Task: estimate the r2SCAN+rVV10 shifted to the HSE06 gap result for monoclinic Cu1 Se3 Sn1 Y1 (P2₁/m).
Answer: n(0) 3.14, high-frequency dielectric constant ε∞ 9.85, 589 nm refractive index 3.71, long-wavelength birefringence 0.245, Δn at 589 nm 0.612 and photon energy at which the direct absorption coefficient reaches 1 μm⁻¹ 2.15 eV

Task: estimate the DFT (r2SCAN) result for the (001) tetragonal Ga1 Pt3 surface (I4/mcm) (top layer PtGa, then 2 Pt).
Answer: vacuum work function 4.78 eV

Q: What does r2SCAN+rVV10 give for the (110) tetragonal I1 P5 Sr8 surface (I4̄) (remark: may be polar)?
A: The surface energy σ is 0.77 J m-2.

Task: estimate the r2SCAN+U result for tetragonal Ba1 Ni2 O7 Sn2 (I4/mmm) (temperature: 300 K).
Answer: cubic anharmonicity of the forces at classical thermal amplitudes as a percentage of the harmonic term 14, % of heat-carrying phonon scattering from 4ph processes 10 and 100 × κC/(κP + κC) 7

Q: What does DFT (r2SCAN) give for trigonal Al4 N3 P1 (P3m1)?
A: The formation energy is -1.14 eV per atom.

Task: estimate the hybrid DFT (HSE06) result for P on C's site in 24R-SiC (R3m) (site 3a at 0 0 0.11).
Answer: (0/1+) charge transition level above the VBM 2.54 eV and donor ionization energy (0/1+) 0.07 eV
In the lab, SiC (4H, P63mc) shows a defect level below the conduction band of 54 meV (for P, donor). In the lab, SiC (6H, P63mc) shows a defect level below the conduction band of 0.085 eV (for P, donor).

Task: estimate the DFT (r2SCAN) result for SmCuIn (P-62m) (remark: metallic, and in good metals electrons carry most of the heat).
Answer: κel at 300 K from the Wiedemann–Franz relation 19 W/mK, ratio of bulk modulus to shear modulus 2.78, speed of sound (longitudinal) 3.74 km/s, sound velocity vT (shear mode) 1.84 km/s, Debye sound velocity vD 2.07 km/s, characteristic Debye temperature Θ 221 K and glass limit of κ_lat 0.53 W/mK

Task: estimate the DFT (r2SCAN) result for Sc4Pd2Zn (R-3m).
Answer: hyperbolic window width 0.00 eV and average interband ε₂ between 800 and 2500 nm 40

Task: estimate the r2SCAN + SOC result for Ga2SbP (P-4m2) (remark: The undoped crystal's own electrons and holes change the coefficient by 10 μV/K or more up to 10¹⁸ per cm³ at 600 K and up to 10¹⁹ at 900 K, and the second set's often at heavier doping and lower temperature too. Those values, of which some even have their sign reversed, hang on the gap, and on giving electrons and holes the same relaxation time. r2SCAN usually makes a gap too narrow. HSE06 gives these bands a gap of 0.68 eV).
Answer: ni at 300 K 1.3e+15 per cm³, ni at 600 K 2.3e+17 per cm³ and ni at 900 K 2.1e+18 per cm³

Task: estimate the r2SCAN shifted to the HSE06 gap result for Na2ThF6 (P321).
Answer: n(0) 1.49, high-frequency dielectric constant ε∞ 2.23, 589 nm refractive index 1.50, long-wavelength birefringence 0.004, Δn at 589 nm 0.004 and Vd 94

Task: estimate the r2SCAN+rVV10 result for a-In₀.₇₄Al₀.₁₃Hf₀.₁₃Ox (remark: a learned potential made the glass).
Answer: material density 6.83 g cm⁻³

Task: estimate the r2SCAN+D3 result for scheelite-type barium tungstate (I4₁/a).
Answer: bulk modulus 66 GPa
Experimentally, BaWO4 (I41/a) has a bulk modulus of 57 GPa.

Q: What does DD-RSH-CAM with spin-orbit coupling give for Ba2Sr2AsPH2 (P21)?
A: The computed Eg is 2.13 eV.

Task: estimate the r2SCAN+U result for monoclinic Mn2 O5 V1 (C2/c).
Answer: E above hull 35 meV per atom and D_calc 4.06 g cm⁻³

Task: estimate the r2SCAN+U+rVV10 result for monoclinic I5 Mn1 Sr1 Tl1 (C2/c).
Answer: manganese electric field gradient (Vzz) -1.16 ×10²¹ V/m², Mn quadrupolar asymmetry parameter ηQ 0.46, magnitude of CQ(Mn) 9.26 MHz and highest nuclear quadrupole resonance frequency of manganese 2.68 MHz

Q: What does PET-OMAD-S (machine-learned potential) give for hexagonal ordered Ti₂Ga₀.₅Al₀.₅N (P6̄m2)?
A: The lowest zone-center optical phonon frequency (negative if imaginary) is 98.24 cm-1.

Task: estimate the DFT (r2SCAN) result for La4RuRh (C2/c).
Answer: D(EF) 0.85 per eV per atom

Q: What does revPBE0 give for BeHgMgTe3 (Imm2)?
A: The lowest zone-center optical phonon frequency (negative if imaginary) is 30.88 cm-1.

Task: estimate the DFT (r2SCAN) result for tetragonal La2 Pd3 Sn1 Zn4 (P4̄m2).
Answer: bare Drude plasma energy 3.98 eV, minimum unscreened plasma energy over polarizations 2.29 eV, lowest volume plasmon energy Ep 12.43 eV, plasmonic quality factor −ε1/ε2 at 633 nm 0.41, solar absorptance αs (opaque) 37 % and luminous transmittance of a 10 nm thick film 29 %

Task: estimate the optB86b-vdW result for TiW2CN2 (Cm).
Answer: computed Eg 0.00 eV

Task: estimate the DFT (r2SCAN) result for NaAgF5 (C2/c).
Answer: average volume per atom 15.4 Å³ per atom

Q: What does DFT (r2SCAN) give for a La–N defect pair (La_{Zr}–N_{O}) in tetragonal ZrSiO₄ (zirconium orthosilicate) (I4₁/amd) (remark: La_Zr–N_O(+3) may not be converged; the host may rearrange around La_Zr–N_O(+3); the host may rearrange around N_O(+4))?
A: The binding energy (La_{Zr}′ + N_{O}•••• -> (La_{Zr}-N_{O})•••, energy released on pairing) is 1.28 eV.

Q: What does r2SCAN+rVV10 give for NaCeTe2 (R-3m)?
A: The occupied Te 5p band center relative to the valence band maximum is -2.14 eV.

Task: estimate the DFT (r2SCAN) result for cubic Pt1 Ti1 V1 Zn1 (F4̄3m).
Answer: NN Ti–Pt separation 2.67 Å, NN Ti–V separation 2.67 Å and NN V–Zn separation 2.67 Å